Simulation summary

## TiPdSi [P-6m2]
vdW-DF3-opt1 results
N(E) within ~0.4 eV of EF: 0.617 states/eV per atom